Computed values

crystal & space group & theory & mean distance from the Cu site to its 6 nearest neighbours [Å] \\
\hline
CuNb3O8 & C2/c & HSE06 & 2.298 \\